{"compound": "B2 CaCd", "space_group": "Pm-3m", "method": "HSE", "density of states within about 0.2 eV of the Fermi level [states/eV per atom]": 0.557, "mean Fermi velocity [10⁵ m/s]": 8.450}
{"compound": "Ru4ZnGa5", "space_group": "No. 123", "method": "GGA-PBEsol", "density of states within about 0.2 eV of the Fermi level [states/eV per atom]": 0.578, "shear modulus (Hill average) [GPa]": 77.60, "Young's modulus (Hill average) [GPa]": 204.3, "elastic constant C11 [GPa]": 266.7, "elastic constant C12 [GPa]": 153.5, "elastic constant C13 [GPa]": 134.0}
{"compound": "Mo2Al3", "space_group": "No. 139", "method": "r²SCAN", "remark": "doubtful", "density of states within about 0.2 eV of the Fermi level [states/eV per atom]": 0.459}
{"compound": "Pd5Al3", "space_group": "No. 65", "method": "r²SCAN", "density of states within about 0.2 eV of the Fermi level [states/eV per atom]": 0.332, "shear modulus (Hill average) [GPa]": 69.47, "Young's modulus (Hill average) [GPa]": 184.4, "Poisson's ratio (Hill average)": 0.327, "longitudinal speed of sound in a polycrystal [km/s]": 5.516, "transverse speed of sound in a polycrystal [km/s]": 2.798}
{"compound": "TaNb2Mn", "space_group": "No. 71", "method": "HSE", "density of states within about 0.2 eV of the Fermi level [states/eV per atom]": 0.430, "mean Fermi velocity [10⁵ m/s]": 6.267}
{"compound": "alpha-MoB2", "space_group": "P6/mmm", "system": "-3% biaxial strain in the (11-20) plane", "method": "GGA-PBEsol", "density of states within about 0.2 eV of the Fermi level [states/eV per atom]": 0.451, "mean Fermi velocity [10⁵ m/s]": 6.935, "energy relative to the unstrained cell [meV/atom]": 32.96, "mean in-plane stress, positive in tension [GPa]": -20.76}
{"compound": "Co7AgNi2", "space_group": "No. 156", "method": "r²SCAN", "density of states within about 0.2 eV of the Fermi level [states/eV per atom]": 0.681, "spin polarisation near the Fermi level [%]": -61.52, "largest spin moment on one atom [μB]": 1.981}
{"compound": "BaPtGa", "space_group": "P4/nmm", "method": "HSE", "density of states within about 0.2 eV of the Fermi level [states/eV per atom]": 0.592}
{"compound": "Ta", "space_group": "Fm-3m", "method": "DFT-LDA", "density of states within about 0.2 eV of the Fermi level [states/eV per atom]": 1.201, "mean Fermi velocity [10⁵ m/s]": 5.887, "energy relative to the Pm-3n structure [meV/atom]": 230.6}
{"compound": "ScZr2ZnN", "space_group": "No. 123", "method": "r²SCAN", "density of states within about 0.2 eV of the Fermi level [states/eV per atom]": 0.432}
{"compound": "Rh2Ni3", "space_group": "No. 71", "system": "-1% biaxial strain parallel to (100)", "method": "optB88-vdW", "density of states within about 0.2 eV of the Fermi level [states/eV per atom]": 1.978, "spin polarisation near the Fermi level [%]": -2.64, "largest spin moment on one atom [μB]": 0.373}
{"compound": "Hf3TaPd2", "space_group": "No. 99", "system": "cell parameters taken from Hf3ZrPd2", "method": "DFT-LDA", "remark": "doubtful: the result may owe much to the strain of another method's geometry", "density of states within about 0.2 eV of the Fermi level [states/eV per atom]": 0.677}
{"compound": "CuS (copper(II) sulphide)", "space_group": "No. 160", "method": "r²SCAN", "density of states within about 0.2 eV of the Fermi level [states/eV per atom]": 0.790}
{"compound": "HfNbCN", "space_group": "No. 160", "method": "HSE12", "density of states within about 0.2 eV of the Fermi level [states/eV per atom]": 0.262, "mean Fermi velocity [10⁵ m/s]": 8.056}
{"compound": "L12 TiPd3", "space_group": "Pm-3m", "system": "+1.5% uniaxial strain along [111]", "method": "HSE", "density of states within about 0.2 eV of the Fermi level [states/eV per atom]": 0.308, "mean Fermi velocity [10⁵ m/s]": 3.122, "energy relative to the unstrained cell [meV/atom]": 2.958, "uniaxial stress, positive in tension [GPa]": 4.188}
{"compound": "WVSiGe3", "space_group": "No. 38", "method": "EV93", "density of states within about 0.2 eV of the Fermi level [states/eV per atom]": 0.356}